| formula | theory | result |
|---|---|---|
| WSe2 with 10^19.4 niobium dopant atoms per cubic centimetre, synthesized at 675 °C with the anion share set to 0.1 | VASP (PBEsol with hybrid band edges) | log10 of the hole concentration in cm⁻³ 18.55; solute supersaturation Δμ -0.421 eV |
| silicon containing 10^18.8 boron atoms per cm³ as grown in a 10^0 bar hydrogen ambient at 720 °C | VASP (PBEsol with hybrid band edges) | log10 of the hole concentration in cm⁻³ 18.80; log10 of the compensating charge density in e/cm³ 13.13; log10 of the solid solubility limit in atoms/cm³ 18.83; solute supersaturation Δμ -0.0125 eV |